- Zn$_4$Ir$_4$Y$_3$LaCa$_4$ (No. 5): optB88-vdW (remark: doubtful: it includes the strain energy of another functional's geometry) ΔH$_{mix}$ relative to CaLaIrZn (Amm2) and CaYIrZn (Amm2) 1.752 meV atom⁻¹